Simulation summary

DFT (r2SCAN) gives non-crystalline FeCoNb (atomic ratio Fe:Co:Nb = 76:13:11) (remark: a learned potential made the glass) a density of 7.987 g/cm³, a mean coordination of 12.7, a mean bond length of 2.628 Å and a formation energy of 0.116 eV/atom.

DFT (r2SCAN) gives a neutral vacancy on the Pd sublattice (V_Pd) in trigonal Mg6Ir2Pd [P-3m1] (Pd-rich) a defect formation energy of 0.96 eV.

HSE06 + SOC predicts that hole carriers in tetragonal AgInGeSe4 [I-4] has a highest power factor over relaxation time (300 K) of 12 ×10¹⁰ W/(m K² s), a highest power factor over relaxation time (600 K) of 34 ×10¹⁰ W/(m K² s) and a highest power factor over relaxation time (900 K) of 48 ×10¹⁰ W/(m K² s).

DFT (r2SCAN) gives beryl (Be3Al2Si6O18) a nearest neighbours (Si–O) of 1.60 Å, a nearest neighbours (Be–O) of 1.65 Å and a nearest neighbours (Al–O) of 1.91 Å.

a dielectric-dependent hybrid + SOC gives the β-AlGaO3/β-(Al0.125Ga0.875)2O3 heterojunction grown on β-Ga2O3(010) (remark: this method failed a lab check: barrier for holes) a hole barrier from the first layer into the second of -0.0517 eV.

hybrid DFT (HSE06) predicts that orthorhombic CuSiAsS [Pmn21] has an energy of formation of -0.38 eV/atom.

DFT (r2SCAN) predicts that monoclinic BaAu11In [C2/m] has a theoretical band gap with spin-orbit coupling of 0.00 eV.

DFT (r2SCAN) gives the (111) face of tetragonal iron trigallide [P42/mnm] (outermost layer half a layer of Ga, subsurface Ga) a work function of 4.32 eV.

r2SCAN+rVV10 with HSE06 band edges gives S-site N (N_S) in molybdenite (molybdenum disulphide) [P63/mmc] (remark: The perfect crystal gains by a distortion that a defect or a carrier set off in another calculation, so it is probably unstable at 0 K, and these numbers are for the undistorted form) a transition level above valence band (0/-1) of 0.15 eV and a transition level below conduction band (0/-1) of 1.29 eV.

DFT (r2SCAN) predicts that orthorhombic magnesium zirconate [Pnma] has a distance to the next valence band of 0.11 eV.

r2SCAN+U predicts that monoclinic Na3Cu2SbO6 [C2/m] has an electrons per atom (filled shells, O 2p) of 5.2 and a band centre from the valence band top (filled shells, O 2p) of -2.49 eV.

DFT (r2SCAN) predicts that Ce2NiO2Se2 [P-4m2] has an absorption of a small sphere in water (400 to 700 nm) of 14 μm²/μm³ and an absorption of a small sphere in water (700 to 1350 nm) of 8.8 μm²/μm³.